Computed values

With HSE06, we obtain for Ba2BiGaO6 (R-3m) a calculated bandgap energy of 1.99 eV.